compound  symmetry  system  theory  remark  result  experimental value
Ti4ZnC2Sb  P-6m2, #187  -  r2SCAN  -  unscreened plasma energy of free electrons 3.68 eV; least unscreened plasma energy over polarisations 1.76 eV; lowest plasmon 15.89 eV; plasmonic quality −ε1/ε2 at 633 nm 0.36; sunlight absorbed by an opaque piece 42 %; daylight through a 10 nm film 33 %  -
Y4ScS5  I4/mmm, #139  -  r2SCAN  -  bulk modulus 100 GPa  -
CdRhIO6  P-31c, #163  -  r2SCAN  -  mean Bader charge (Cd) 1.46 e; mean Bader charge (Rh) 1.46 e; mean Bader charge (I) 3.44 e; mean Bader charge (O) -1.06 e  -
Li3NbO4  P2/c, #13  vacancy on the niobium sublattice  r2SCAN with HSE06 band edges  further charges may be stable  transition level above valence band (-4/-5) 3.64 eV; transition level below conduction band (-4/-5) 1.84 eV  -
TiMoCo6  Pmm2, #25  -  r2SCAN  -  quadrupole coupling size (Mo) 0.689 MHz; highest NQR line (Mo) 0.199 MHz  -
Cu3Ir3S8  R-3m, #166  -  r2SCAN  -  shear modulus 38.0 GPa; Young's modulus 103 GPa; Poisson ratio 0.35; density 7.16 g/cm³; hydrostatic bulk modulus 114 GPa; universal anisotropy index 0.38  -
BaCu2Al  P6_3/mmc, #194  -  r2SCAN  -  shear modulus 22.3 GPa; Young's modulus 58.7 GPa; Poisson ratio 0.32; density 5.26 g/cm³; hydrostatic bulk modulus 52.5 GPa; universal anisotropy index 4.1  -
In2O(PO4)  P-1  interstitial H, in the growth that favours it most  r2SCAN with HSE06 band edges  further charges may be stable  formation energy with Fermi level at valence band top (charge +1) -0.93 eV; formation energy with Fermi level at valence band top (charge -1) 5.29 eV  -
LiNbO3-type LiTaO3  -  -  PBEsol  -  lowest optical phonon at the zone centre (negative if imaginary) 141.1 cm⁻¹; mean lattice thermal conductivity at 300 K 6.174 W/(m K); lattice thermal conductivity across the c axis at 300 K 5.483 W/(m K); lattice thermal conductivity along the c axis at 300 K 7.557 W/(m K); mean lattice thermal conductivity at 300 K with a single isotope of each element 6.185 W/(m K)  thermal conductivity = 4.2 W/(m K) (single crystal), thermal conductivity = 4.4 W/(m K) (298 K)
Sc6S5  C2/m  -  r2SCAN+D3(BJ)  -  volume 18.3 Å³ per atom  -
Ba6AuSe2I3  C2/m  -  r2SCAN+rVV10  -  net moment 0.00 μB per atom  -
Ba2NiPdZn6  Fm-3m, #225  -  r2SCAN  -  mean Bader basin volume (Ba) 27.5 Å³; mean Bader basin volume (Ni) 16.4 Å³; mean Bader basin volume (Pd) 23.5 Å³; mean Bader basin volume (Zn) 21.1 Å³  -
Sc4CuAg5  Cmmm, #65  -  PBEsol  -  volume 18.1 Å³ per atom  -
CrFe4Ni  F-43m, #216  -  PET-OMat-S (machine-learned potential)  -  lowest optical phonon at the zone centre (negative if imaginary) 84.15 cm⁻¹  -
Mg14ZnMnO16  Pmmm  at 300 K  r2SCAN+U  -  lattice thermal conductivity within one 100 nm grain (a) 12 W/(m K); lattice thermal conductivity within one 100 nm grain (b) 10 W/(m K); lattice thermal conductivity within one 100 nm grain (c) 9.3 W/(m K)  -
tetradymite Bi2Te2S  -  tellurium-site fluorine  r2SCAN+rVV10 with HSE06 band edges  further charges may be stable  transition level above valence band (+1/0) 0.78 eV; transition level below conduction band (+1/0) 0.00 eV  -
DyPSe3S  P-1, #2  vacancy on the sulfur sublattice, at the defect's most favorable μ limit  r2SCAN+rVV10 with HSE06 band edges  further charges may be stable  formation energy with Fermi level at valence band top (charge +2) 0.81 eV; formation energy with Fermi level at valence band top (charge +1) 0.51 eV; formation energy with Fermi level at valence band top (charge 0) 1.25 eV  -
amorphous Zr47Si29Y24 oxide  -  -  r2SCAN+rVV10  a learned potential made the glass  electronic dielectric constant 3.72; static dielectric constant 15.7  -
Hf2AlN  Immm, #71  -  LDA  -  density of states within about 0.2 eV of the Fermi level 0.533 states/eV per atom; mean Fermi velocity 4.232 10⁵ m/s  -
BiInO3  Pnma, #62  -  HSE06  -  computed least direct gap 3.81 eV; computed band gap with spin-orbit coupling 3.38 eV; computed least direct gap with spin-orbit coupling 3.50 eV  -
Sr3ZnGa  Cmcm, #63  -  r2SCAN+rVV10  -  elastic constant (C44) 14.0 GPa; elastic constant (C55) 17.1 GPa; elastic constant (C66) 16.3 GPa  -
C2H6FeO6  P2_1/c, #14  -  r2SCAN+U+rVV10  -  bulk over shear modulus 2.52; longitudinal sound speed 4.47 km/s; transverse sound speed 2.28 km/s; mean sound speed 2.55 km/s; Debye temperature 360 K; minimum lattice thermal conductivity 1.1 W/(m K)  -
Sc6FeIn2  P-62m, #189  -  r2SCAN  -  energy of formation -0.30 eV per atom  -
Sc4GaAsTe2  P2/m, #10  -  r2SCAN  -  states at Fermi level with spin-orbit coupling 0.26 per eV per atom  -